Calculated properties

According to MACE-MPA-0 (machine-learned potential), B1 NaF has a cell volume of 106.6 Å³ and a number of atoms in the cell of 8. At the PET-OMat-S (machine-learned potential) level, trigonal Ga4Al2P5Sb (space group P3m1) shows a cell volume (12 atoms) of 267.0 Å³. According to r2SCAN+rVV10, rhombohedral Ba2AsI (space group R-3m) has a volume of the conventional unit cell (hexagonal axes, 12 atoms) of 495.0 Å³ and a volume per atom of 41.25 Å³. At the PET-OMat-S (machine-learned potential) level, hexagonal TaW2MoP4 (space group P-6m2) shows a unit cell volume of 119.1 Å³ and a number of formula units Z of 1. At the PW91 level, orthorhombic ordered PdGe0.5Si0.5 (space group Pmn21) shows a conventional cell volume (8 atoms) of 128.0 Å³ and a volume per atom of 16.00 Å³. At the MACE-MPA-0 (machine-learned potential) level, rhombohedral Ta2RuNiSi2 (space group R3m) shows a conventional cell volume (hexagonal axes, 18 atoms) of 292.8 Å³. According to PBE, Cd2SiO4 (space group Pbam) has a unit cell volume of 157.7 Å³ and a number of formula units Z of 2. At the HSE12 level, orthorhombic TaRh2 (space group Cmmm) shows a volume of the unit cell (12 atoms) of 176.2 Å³ and a volume per atom of 14.68 Å³. According to r²SCAN, trigonal Ti8Al4CN3 (space group P-3m1) has a unit cell volume (Z = 1) of 212.0 Å³ and a volume per atom of 13.25 Å³. According to HSE06+D3(BJ), 1T-Sc2CCl2 has a unit cell volume of 86.97 Å³ and a number of formula units Z of 1. According to rev-vdW-DF2, monoclinic C2N4S2 (space group C2/m) has a unit cell volume of 251.0 Å³, a number of formula units Z of 2 and a volume per atom of 15.69 Å³. At the r²SCAN level, Eu2Pt3Sn5 (space group Cmc21) shows a unit cell volume of 902.4 Å³ and a number of atoms in the cell of 40. At the r²SCAN level, triclinic Fr2In2(Te4O10)(TeO3)2 (space group P-1) shows a conventional cell volume (Z = 1) of 487.2 Å³. According to PBEsol, AlScO3 (space group P21/m) has a unit cell volume (Z = 2) of 106.1 Å³. At the vdW-DF-cx level, SnBi2Se2Te2 (space group R3m) shows a cell volume (hexagonal axes) of 662.2 Å³ and a number of atoms in the cell of 21. At the r²SCAN level, hexagonal RbLiTe (space group P-6m2) shows a volume of the conventional unit cell of 103.8 Å³ and a number of atoms in the cell of 3.